YB3O6 (space group Ibam), interstitial H, in the growth that favours it most by r²SCAN with HSE06 band edges (remark: further charges may be stable) => energy of formation for net charge +1 with the electron chemical potential at the VBM -1.50 eV, energy of formation for net charge -1 with the electron chemical potential at the VBM 5.53 eV
beta-AgBiSe2, Se-on-Bi antisite (Se_Bi), in the growth that favours it most by r²SCAN with HSE06 band edges => energy of formation for net charge +1 with the electron chemical potential at the VBM 0.81 eV, energy of formation for net charge 0 with the electron chemical potential at the VBM 1.38 eV, energy of formation for net charge -1 with the electron chemical potential at the VBM 1.43 eV
Si, interstitial Au (Au_i), in the growth that favours it most by r²SCAN with HSE06 band edges => energy of formation for net charge +3 with the electron chemical potential at the VBM 3.01 eV, energy of formation for net charge +2 with the electron chemical potential at the VBM 2.54 eV, energy of formation for net charge +1 with the electron chemical potential at the VBM 2.24 eV, energy of formation for net charge 0 with the electron chemical potential at the VBM 3.14 eV
Al4SiC4 (space group P63mc, #186), Al-site vacancy (V_Al), site 2b at 1/3 2/3 0.3, in the growth that favours it most by r²SCAN with HSE06 band edges (remark: further charges may be stable) => energy of formation for net charge -2 with the electron chemical potential at the VBM 4.84 eV, energy of formation for net charge -3 with the electron chemical potential at the VBM 5.96 eV
C4H7ClN2Na2O4S (space group Imma, #74), S-site vacancy (V_S), in equilibrium with the phases into which the crystal would decompose by r²SCAN+rVV10 with HSE06 band edges => energy of formation for net charge +1 with the electron chemical potential at the VBM 1.76 eV, energy of formation for net charge 0 with the electron chemical potential at the VBM 1.79 eV, energy of formation for net charge -2 with the electron chemical potential at the VBM 9.69 eV
AgAlTeSe (space group I212121, #24), F on the Te site (F_Te), in the growth that favours it most by r²SCAN+rVV10 with HSE06 band edges => energy of formation for net charge +1 with the electron chemical potential at the VBM 1.17 eV, energy of formation for net charge 0 with the electron chemical potential at the VBM 2.68 eV, energy of formation for net charge -1 with the electron chemical potential at the VBM 3.78 eV
AgAuO2 (space group P21/c, #14), interstitial H (H_i), in equilibrium with the phases into which the crystal would decompose by r²SCAN with HSE06 band edges => energy of formation for net charge +1 with the electron chemical potential at the VBM 0.06 eV, energy of formation for net charge 0 with the electron chemical potential at the VBM 1.79 eV
galena (PbS), interstitial W (W_i), in the growth that favours it most by r²SCAN+rVV10 with HSE06 band edges (remark: further charges may be stable) => energy of formation for net charge +6 with the electron chemical potential at the VBM 1.76 eV, energy of formation for net charge +5 with the electron chemical potential at the VBM 1.83 eV, energy of formation for net charge +4 with the electron chemical potential at the VBM 1.93 eV, energy of formation for net charge +3 with the electron chemical potential at the VBM 2.63 eV
Cu2CdGeSe4 (space group Pmn21, #31), In on the Cd site (In_Cd), in the growth that favours it most by r²SCAN with HSE06 band edges => energy of formation for net charge +1 with the electron chemical potential at the VBM -0.15 eV, energy of formation for net charge 0 with the electron chemical potential at the VBM 0.78 eV
rutile GeO2 (space group P42/mnm, #136), Mn on the Ge site (Mn_Ge), in the growth that favours it most by r²SCAN with HSE06 band edges => energy of formation for net charge -1 with the electron chemical potential at the VBM 3.20 eV
Mg2Ga2SeS4 (space group P-3m1, #164), F on the Se site (F_Se), in the growth that favours it most by r²SCAN+rVV10 with HSE06 band edges => energy of formation for net charge +1 with the electron chemical potential at the VBM -0.16 eV, energy of formation for net charge 0 with the electron chemical potential at the VBM 1.14 eV
AgInGeTe4 (space group I-4, #82), In-on-Ag antisite (In_Ag), in the growth that favours it most by r²SCAN+rVV10 with HSE06 band edges => energy of formation for net charge +2 with the electron chemical potential at the VBM -0.15 eV
ordered AlSb0.75As0.25 (space group P-43m, #215), Mg on the Al site (Mg_Al), in the growth that favours it most by r²SCAN+rVV10 with HSE06 band edges => energy of formation for net charge -1 with the electron chemical potential at the VBM 1.12 eV
beta-Ga2O3 (space group C2/m), interstitial Fe, in the growth that favours it most by r²SCAN with HSE06 band edges (remark: further charges may be stable) => energy of formation for net charge +4 with the electron chemical potential at the VBM -5.46 eV, energy of formation for net charge +3 with the electron chemical potential at the VBM -4.76 eV, energy of formation for net charge +2 with the electron chemical potential at the VBM -2.72 eV, energy of formation for net charge +1 with the electron chemical potential at the VBM 0.38 eV
hexagonal BN, interstitial P (P_i), in the growth that favours it most by r²SCAN+rVV10 with HSE06 band edges => energy of formation for net charge +1 with the electron chemical potential at the VBM 3.61 eV, energy of formation for net charge 0 with the electron chemical potential at the VBM 5.50 eV, energy of formation for net charge -1 with the electron chemical potential at the VBM 8.38 eV, energy of formation for net charge -2 with the electron chemical potential at the VBM 13.33 eV, energy of formation for net charge -3 with the electron chemical potential at the VBM 19.40 eV
Mg3BN3 (space group P4/mmm), B on N's site, site 2g at 0 0 0.33, in the growth that favours it most by r²SCAN with HSE06 band edges (remark: further charges may be stable) => energy of formation for net charge -1 with the electron chemical potential at the VBM 3.76 eV, energy of formation for net charge -2 with the electron chemical potential at the VBM 4.51 eV
corundum-type In2S3, Zr on the In site (Zr_In), in the growth that favours it most by r²SCAN with HSE06 band edges (remark: further charges may be stable) => energy of formation for net charge +1 with the electron chemical potential at the VBM -1.27 eV, energy of formation for net charge 0 with the electron chemical potential at the VBM 0.12 eV
NaCuZrS3 (space group Cmcm, #63), Tb on the Na site (Tb_Na), in the growth that favours it most by r²SCAN with HSE06 band edges (remark: further charges may be stable) => energy of formation for net charge +2 with the electron chemical potential at the VBM -1.14 eV
B-Ta2O5, interstitial O (O_i), in the growth that favours it most by r²SCAN with HSE06 band edges => energy of formation for net charge +2 with the electron chemical potential at the VBM 0.37 eV, energy of formation for net charge +1 with the electron chemical potential at the VBM 1.83 eV, energy of formation for net charge 0 with the electron chemical potential at the VBM 3.00 eV, energy of formation for net charge -1 with the electron chemical potential at the VBM 5.81 eV, energy of formation for net charge -2 with the electron chemical potential at the VBM 8.19 eV
Ra2B5O9I (space group Pnn2), interstitial O, in the growth that favours it most by r²SCAN with HSE06 band edges (remark: further charges may be stable) => energy of formation for net charge 0 with the electron chemical potential at the VBM 2.35 eV, energy of formation for net charge -1 with the electron chemical potential at the VBM 5.41 eV, energy of formation for net charge -2 with the electron chemical potential at the VBM 7.45 eV
CuGaSeS (space group I212121), Mg on Cu's site, in the growth that favours it most by r²SCAN with HSE06 band edges => energy of formation for net charge +1 with the electron chemical potential at the VBM -0.29 eV, energy of formation for net charge 0 with the electron chemical potential at the VBM 1.43 eV, energy of formation for net charge -1 with the electron chemical potential at the VBM 3.69 eV
PoO2 (space group Fm-3m, #225), interstitial Li (Li_i), in the growth that favours it most by r²SCAN with HSE06 band edges => energy of formation for net charge +1 with the electron chemical potential at the VBM -0.43 eV, energy of formation for net charge 0 with the electron chemical potential at the VBM 2.15 eV
W2MoSe2S4 (space group P-6m2), F on S's site, site 2h at 1/3 2/3 0.41, in the growth that favours it most by r²SCAN+rVV10 with HSE06 band edges => energy of formation for net charge 0 with the electron chemical potential at the VBM 1.83 eV, energy of formation for net charge -1 with the electron chemical potential at the VBM 3.25 eV
xenotime-type ScAsO4, interstitial Sc (Sc_i), in the growth that favours it most by r²SCAN with HSE06 band edges => energy of formation for net charge +3 with the electron chemical potential at the VBM -4.67 eV, energy of formation for net charge +1 with the electron chemical potential at the VBM 1.53 eV, energy of formation for net charge 0 with the electron chemical potential at the VBM 5.99 eV, energy of formation for net charge -1 with the electron chemical potential at the VBM 10.12 eV